First-principles data

When amorphous HfO2 on GaP is calculated with r2SCAN with hybrid band edges (remark: a learned potential made the glass; this method failed its lab check), the conduction band offset ΔE_c (positive if lower in GaP) is 1.672 eV and the valence band offset ΔE_v (positive if lower in HfO2) is 2.322 eV.
When tetragonal Pt2SrP2 in P4/nmm is calculated with DFT (r2SCAN), the g(E_F) is 0.66 per eV per atom.